With r²SCAN, we obtain for the La-Ni-Ir compound La8Ni2Ir (C2/m) a field gradient Vzz (Ni) of 5.38 ×10²¹ V/m², a field gradient's asymmetry (Ni) of 0.49, a quadrupole coupling size (Ni) of 21.1 MHz and a highest NQR line (Ni) of 11.0 MHz.
With r²SCAN+rVV10 shifted to the HSE06 gap, we obtain for C13H16N4OS (P-1) an onset of direct absorption at 1 per μm of 3.32 eV, a computed onset above band gap of 0.19 eV, an onset of direct absorption at 10 per μm of 3.84 eV, a direct absorption at 589 nm of 0.00 per μm and an efficiency of an ideal solar cell 0.5 μm thick by direct absorption of 2.3 %.
Calculations on Ba5P2OSe (Cmc2_1) with r²SCAN+SOC yield a valence spin splitting of 21 meV, a valence spin splitting coefficient α of 0.56 eV Å and a conduction spin splitting of 0.00 meV.
Calculations on Sc4GeAsTe2 (P2/m) with r²SCAN yield a shear modulus of 50.0 GPa, a Young's modulus of 123 GPa, a Poisson ratio of 0.23, a density of 5.23 g/cm³, a hydrostatic bulk modulus of 75.7 GPa and a universal anisotropy index of 0.39.